Simulation summary

ordered SrHf0.5Zr0.5O3 (Fm-3m) was studied in hybrid DFT (HSE06), where its conventional cell volume (40 atoms) equals 562.8 Å³ and its volume per atom equals 14.07 Å³.
Within PBE+D3(BJ), Bi4Sb2Te9 (C2/m) is found to have a unit cell volume (30 atoms) of 989.3 Å³.